First-principles data

RbCu3Se2 (P-3m1), at 300 K by r²SCAN+rVV10 => lattice thermal conductivity κ$_L$ in the a direction 1.5 W m-1 K-1, LTC along the b-axis 1.5 W m-1 K-1, κ$_L$,c 1.1 W m-1 K-1
tetragonal Na$_2$PtH$_4$ (I4/mmm, tetragonal), temp. 300 K by DFT-r2SCAN => κ$_L$ 3.5 W m-1 K-1, isotopically pure lattice thermal conductivity 3.5 W m-1 K-1, polycrystalline lattice thermal conductivity (100 nm grain size) 2.8 W m-1 K-1, lattice thermal diffusivity 1.9 mm²/s, isochoric heat capacity per unit volume 1.87 MJ/(m³ K), C$_v$-weighted anharmonic phonon linewidth as % of frequency 7.2
rhombohedral RbGdO$_2$ (R$\bar{3}$m, rhombohedral), temp. 300 K by DFT-r2SCAN => lattice thermal conductivity κ$_L$ in the a direction 8.6 W m-1 K-1, LTC along the b-axis 8.6 W m-1 K-1, κ$_L$,c 3.7 W m-1 K-1
trigonal BaPdMoO$_6$ (P312, trigonal), temp. 300 K by DFT-r2SCAN => lattice thermal conductivity κ$_L$ in the a direction 3.9 W m-1 K-1, LTC along the b-axis 3.9 W m-1 K-1, κ$_L$,c 2.3 W m-1 K-1